{"formula": "alpha-Al2O3", "sg": "R-3c", "case": "La on Al's site, in the growth that favours it most", "xc": "r²SCAN with HSE06 band edges", "ΔH_f (E_F = E_VBM + E_g/2) [eV]": 4.95}
{"formula": "BaGaSnH", "sg": "P3m1", "case": "Ba vacancy, in equilibrium with the phases into which the crystal would decompose", "xc": "r²SCAN with HSE06 band edges", "ΔH_f (E_F = E_VBM + E_g/2) [eV]": 2.26}
{"formula": "HfSe3Tl2", "sg": "P21/m", "case": "vacancy on the Hf sublattice, optimal growth conditions for forming the defect", "xc": "r²SCAN+rVV10 with HSE06 band edges", "remark": "further charges may be stable", "ΔH_f (E_F = E_VBM + E_g/2) [eV]": -0.47}
{"formula": "BiBrCdS2", "sg": "C2/m", "case": "N dopant on a S site, Wyckoff 4i, x = 0.08, y = 0, z = 0.76, growth conditions giving the defect its lowest formation energy", "xc": "r²SCAN with HSE06 band edges", "remark": "further charges may be stable", "ΔH_f (E_F = E_VBM + E_g/2) [eV]": 2.73}
{"formula": "OSZr", "sg": "P213", "case": "Fe dopant on a Zr site, optimal growth conditions for forming the defect", "xc": "r²SCAN with HSE06 band edges", "ΔH_f (E_F = E_VBM + E_g/2) [eV]": 2.22}
{"formula": "Ca2Al2O5", "sg": "Fmmm", "case": "O vacancy, site 8f at 0.25 0.25 0.25, in the growth that favours it most", "xc": "r²SCAN with HSE06 band edges", "remark": "further charges may be stable", "ΔH_f (E_F = E_VBM + E_g/2) [eV]": 0.09}
{"formula": "Ag2S4SiZn", "sg": "Pc", "case": "Al dopant on a Si site, optimal growth conditions for forming the defect", "xc": "r²SCAN with HSE06 band edges", "remark": "further charges may be stable", "ΔH_f (E_F = E_VBM + E_g/2) [eV]": 0.03}
{"formula": "Co3InSnS2", "sg": "R-3m", "case": "Sn vacancy, in the growth that favours it most", "xc": "r²SCAN with HSE06 band edges", "ΔH_f (E_F = E_VBM + E_g/2) [eV]": 2.65}